Simulation summary

Formula & Symmetry & Method & Remark & Result \\
\hline
Si$_5$O(PO$_4$)$_6$ & R-3, rhombohedral & r2SCAN meta-GGA & - & cell volume (hexagonal axes, Z = 3) 1297 Å³; volume per atom 12.01 Å³ \\
C49 HfSi2 & Cmcm & r2SCAN meta-GGA & - & cell volume 194.2 Å³; number of atoms in the cell 12 \\
ScAl$_3$C$_3$ & P-6m2, hexagonal & r2SCAN meta-GGA & - & cell volume 94.07 Å³; number of atoms in the cell 7 \\
Pt$_4$NiAl$_2$Co$_3$ & Amm2, orthorhombic & HSE06 hybrid DFT & - & cell volume (20 atoms) 272.4 Å³; volume per atom 13.62 Å³ \\
ScPd2InGa2 & P-3m1 & r2SCAN meta-GGA & - & cell volume (Z = 1) 103.6 Å³ \\
Co$_2$AgAl$_4$ & R-3m, rhombohedral & MACE-MPA-0 (machine-learned potential) & - & cell volume (hexagonal axes, 21 atoms) 294.5 Å³ \\
CaCuSb$_2$ & P4/nmm, tetragonal & GGA-PBEsol & - & cell volume 182.9 Å³; number of formula units Z 2; volume per atom 22.86 Å³ \\
GeCl$_2$ & Pnma, orthorhombic & rev-vdW-DF2 & - & cell volume 354.8 Å³; number of formula units Z 4; volume per atom 29.57 Å³ \\
FrCsKNbO$_4$ & I-4, tetragonal & r2SCAN meta-GGA & - & cell volume (16 atoms) 384.7 Å³; volume per atom 24.04 Å³ \\
Lu$_2$Mn$_3$Ru & P6$_3$/mmc, hexagonal & r2SCAN meta-GGA & - & cell volume 211.8 Å³; number of formula units Z 2 \\
Ga$_4$SnSe$_7$ & Pc, monoclinic & optB86b-vdW & - & cell volume (Z = 2) 641.8 Å³ \\
Ga6N2P2SbAs & P1 & HSE12s & - & cell volume (12 atoms) 219.5 Å³ \\
Pd5BiSe2 & I4/mmm & r2SCAN meta-GGA & - & cell volume 315.7 Å³; number of atoms in the cell 16 \\
TlBa$_2$TaO$_6$ & Fm-3m, cubic & r2SCAN meta-GGA & - & cell volume 599.2 Å³; number of atoms in the cell 40; volume per atom 14.98 Å³ \\
HfV$_2$WN$_4$ & Pmm2, orthorhombic & SevenNet-0 (machine-learned potential) & doubtful: it relaxed to a cell whose proportions differ from the given one's by over 8% & cell volume (Z = 1) 79.41 Å³ \\
Y$_3$Se$_4$ & C2/m, monoclinic & r2SCAN+rVV10 & - & cell volume (Z = 8) 1487 Å³ \\